First-principles data

1. Cu3Ti (Pmmn), 600 K: DFT (r2SCAN) phonon frequency below which 50% of the heat is carried 83 cm⁻¹, phonon frequency below which 90% of the heat is carried 169 cm⁻¹
2. HgMgSSe (P3m1): r2SCAN's bands fitted to HSE06's (with spin-orbit coupling) HSE06+SOC band gap of the bands used 1.17 eV
3. Y3Ir (Pnma): DFT (r2SCAN) Fermi-level density of states g(E_F) in the presence of SOC 0.78 per eV per atom, E_coh (SOC) 5.25 eV per atom
4. Mg4N12OP6 (I-43m), 600 K: DFT (r2SCAN) isotopically pure lattice thermal conductivity 17 W/m·K, constant-volume volumetric heat capacity ρc_v 2.99 MJ/(m³ K), anharmonic linewidth/frequency (heat-capacity-weighted, %) 1.2, percentage ratio of third-order to harmonic forces under classical thermal sampling 15
5. O7Rb2Se2 (C2/c), neutral Rb vacancy, Rb-rich growth conditions: DFT (r2SCAN) formation energy E_f 6.47 eV
6. Y2WCoSi2C (Cm): DFT (r2SCAN) stiffness coefficient c44 101 GPa, stiffness coefficient c55 70.4 GPa, stiffness coefficient c66 70.1 GPa, stiffness coefficient c15 16.3 GPa, stiffness coefficient c25 1.1 GPa, stiffness coefficient c35 -16.7 GPa
7. Ga2HfO2Ti5 (Amm2): MACE-MPA-0 (machine-learned potential) bulk elastic modulus 170 GPa
8. BInNP (P3m1), pressurized to 7.5 GPa: LAK calculated smallest direct gap 0.497 eV
9. monocarboaluminate (Ca4Al2(CO3)(OH)12·5H2O): r2SCAN+rVV10 and r2SCAN (remark: signs depend on the cell's orientation) e21 component of the piezoelectric stress tensor -0.03 C/m², e22 component of the piezoelectric stress tensor -0.05 C/m², e23 component of the piezoelectric stress tensor -0.10 C/m², e24 component of the piezoelectric stress tensor -0.03 C/m², e25 component of the piezoelectric stress tensor 0.00 C/m², e26 component of the piezoelectric stress tensor -0.03 C/m²
10. AsCuSiZr (P4/nmm): DFT (r2SCAN) r2SCAN resistivity of a square wire of width 8 nm at 300 K, including any spin-orbit correction 49.0 uOhm cm, electron mean free time in the Drude model at 300 K 25.03 fs, electrical resistivity due to phonon scattering at 77 K in the Ziman approximation, using r2SCAN with any correction for spin-orbit interaction 1.61 uOhm cm, ħω_p (r²SCAN) 3.34 eV, temperature coefficient of the phonon-limited resistivity at 300 K (r2SCAN, with any spin-orbit correction) 0.401 % per K, ρ_max/ρ_min over directions (r2SCAN, SOC-corrected where applicable) 3.32
11. InMgZr6 (Pm-3): DFT (r2SCAN) ω_p 2.68 eV, root-mean-square Fermi velocity 3.96 ×10⁵ m/s, product of electrical resistivity ρ and carrier mean free path λ 29.2 ×10⁻¹⁶ Ω m²
12. C4H17B11 (P21/m): r2SCAN+rVV10 shear modulus G 5.1 GPa, modulus of elasticity 13.2 GPa, Poisson's coefficient ν 0.28, density 1.12 g/cm^3, bulk modulus (K) 10.1 GPa, universal anisotropy index (5G_V/G_R + K_V/K_R − 6) 0.98
13. CsNaO4PTl (I-4): DFT (r2SCAN) (remark: doubtful) directionally averaged hole effective mass (harmonic mean) 5.269 mₑ
14. CuGaMg2Se4 (I-42m), Si dopant on a Ga site: r2SCAN with HSE06 band edges (remark: further charges may be stable) ZPL (h⁺ capture at q = -1) 2.06 eV, relaxation energy E_rel (hole capture, initial charge -1) 1.02 eV, vertical emission energy for radiative hole capture by the -1 state 1.04 eV, emission FWHM at 300 K for hole capture in charge state -1 0.55 eV
15. FeMn2O24P6Ti3 (R3): r2SCAN+U μ_0M_s 0.36 T
16. Ce2HfN6Sr3 (C2/m): DFT (r2SCAN) mean Sr Bader volume 17.1 Å^3, mean Ce Bader volume 16.8 Å^3, mean Hf Bader volume 11.6 Å^3, mean N Bader volume 16.2 Å^3
17. Mn2TaSe6 (C2/m): r2SCAN+rVV10 ω_p 2.33 eV, root-mean-square Fermi velocity 3.56 ×10⁵ m/s, product of electrical resistivity ρ and carrier mean free path λ 35.8 ×10⁻¹⁶ Ω m², lowest free-carrier plasma energy 1.54 eV, ħω_p (max) 3.27 eV, resistivity–mean free path product along the best axis 21.5 ×10⁻¹⁶ Ω m²
18. Zn2SiO5 (Imm2): DD-r2SCANH with spin-orbit coupling calculated bandgap 6.66 eV
19. Ca3Cu2Ni2As4 (P-3m1), neutral Ni vacancy, 33-atom cell, from the pure elements: DFT (r2SCAN) formation energy E_f 1.30 eV
20. Al2Mo2Ti (P4/mbm): DFT-PBEsol average DOS within approximately ±0.2 eV of the Fermi level 0.386 states/eV per atom, G_Hill 109.6 GPa, Young's modulus (Voigt–Reuss–Hill average) 272.5 GPa, C11 294.7 GPa, C12 118.8 GPa, C13 113.8 GPa
21. Ba4Ir3O10 (Cmce): DFT (r2SCAN) density 8.41 g/cm^3, energy relative to competing phases -7 meV per atom, cohesive energy of the solid 5.38 eV per atom, Fermi-level density of states 0.07 per eV per atom
22. Hg2CdBr6 (C2/m): r2SCAN+rVV10 energy above the hull (EAH) 32 meV per atom, cohesive energy of the solid 1.98 eV per atom, density 5.90 g/cm^3, formation energy E_f calculated with spin–orbit coupling (SOC) -0.674 eV per atom
23. SSe7Sn3Ti (P3m1): PET-MAD-S 1.6+D3(BJ) (machine-learned potential) atomic volume 24.7 Å3/atom
24. amorphous HfO2, Ce on Hf's site, mean over sites: hybrid DFT (HSE06) (remark: this method missed its lab check; a learned potential made the glass) vertical CTL (0 → -1) vs. VBM 4.38 eV, vertical transition level (0 → -1), depth below the conduction band minimum 1.23 eV, vertical CTL (-1 → 0) vs. VBM 2.12 eV, vertical transition level (-1 → 0), depth below the conduction band minimum 3.49 eV